DFT results

trigonal Sr3Ga3Ge2TaO14 (P321), Si substituting for Ga (SiGa), 1 of 6 replaced; MACE-MPA-0+D3(BJ) (machine-learned potential); substitution energy: -2.2 eV
trigonal ordered Ga1.5Al0.5NAs (P3m1), Se substituting for As (SeAs) (next to 1 Al and 3 Ga), 1 of 8 replaced; r2SCAN meta-GGA (remark: doubtful: it includes the strain energy of another functional's geometry); substitution energy: -0.4 eV